Calculated properties

Calculations on trigonal V2KCs3O6F2 (P-3m1, No. 164) with r²SCAN+rVV10 yield a unit-cell volume of 282.5 Å³ and a number of formula units Z of 1. With HSE06, we obtain for triclinic ordered Mg0.5Cd0.5Se0.5S0.5 (P1, No. 1) a unit-cell volume of 200.4 Å³ and a number of atoms in the cell of 8.